Computed values

| Crystal | Space group | Functional | Result |
|---|---|---|---|
| BiCuSe2 | R-3m, #166 | r²SCANh | unit cell volume (hexagonal axes, 12 atoms) 269.3 Å³ |
| wolframite-type magnesium molybdate | - | TM | cell volume V 130.6 Å³; number of formula units Z 2; volume per atom 10.88 Å³ |
| C2N2NaW3 | R3m, #160 | r²SCAN | volume of the conventional unit cell (hexagonal axes, Z = 3) 257.0 Å³ |
| magnesium silicon arsenide | P3m1, #156 | PBEsol | unit cell volume (Z = 1) 95.67 Å³; volume per atom 23.92 Å³ |